BiInS3 (Pnma), S vacancy defect, site 4c at 0.5 0.25 0.12 / HSE06 (remark: further charges may be stable) / (0/+2) thermodynamic transition level above the valence band edge 1.90 eV / (0/+2) thermodynamic transition level below the conduction band edge 0.27 eV
AsBaCaMgP (Cmc2_1), Ca vacancy defect / r²SCAN+rVV10 with HSE06 band edges / (−1/0) thermodynamic transition level above the valence band edge 0.02 eV / (−1/0) thermodynamic transition level below the conduction band edge 1.29 eV / (−2/−1) thermodynamic transition level above the valence band edge 0.09 eV / (−2/−1) thermodynamic transition level below the conduction band edge 1.22 eV
Si (silicon), Cl-S pair (Cl_i–S_Si) / r2SCAN (remark: the host may rearrange around S_Si–Cl_i(-1); at or just beyond a band edge in HSE06) / (−1/0) thermodynamic transition level above the valence band edge 0.89 eV
O6SbSr2Y (P2_1/c), Zr-on-Y substitution / HSE06 / (−1/+1) thermodynamic transition level above the valence band edge 4.71 eV / (−1/+1) thermodynamic transition level below the conduction band edge 1.06 eV / (−3/−1) thermodynamic transition level above the valence band edge 4.98 eV / (−3/−1) thermodynamic transition level below the conduction band edge 0.80 eV
Mg3MoN4 (Pmn2_1), N self-interstitial / HSE06 (remark: further charges may be stable) / (+2/+3) thermodynamic transition level above the valence band edge 0.11 eV / (+2/+3) thermodynamic transition level below the conduction band edge 4.14 eV / (+1/+2) thermodynamic transition level above the valence band edge 0.52 eV / (+1/+2) thermodynamic transition level below the conduction band edge 3.74 eV / (0/+1) thermodynamic transition level above the valence band edge 1.49 eV / (0/+1) thermodynamic transition level below the conduction band edge 2.76 eV
GaNbO4 (gallium niobate) (C2/m), H in an interstitial position / r²SCAN with HSE06 band edges (remark: further charges may be stable) / (−1/+1) thermodynamic transition level above the valence band edge 4.22 eV / (−1/+1) thermodynamic transition level below the conduction band edge 0.90 eV
m-zirconium dioxide, Sr-Nb pair (Sr_Zr–Nb_Zr) / r2SCAN (remark: the host may rearrange around Nb_Zr–Sr_Zr(+2); a lower state of Nb_Zr–Sr_Zr(+2) may be missing; the host may rearrange around Nb_Zr–Sr_Zr(+1)) / (+1/+2) thermodynamic transition level above the valence band edge -0.05 eV
scheelite strontium tungstate, Nb-on-W substitution / HSE06 (remark: further charges may be stable) / (−1/+1) thermodynamic transition level above the valence band edge 1.50 eV / (−1/+1) thermodynamic transition level below the conduction band edge 4.54 eV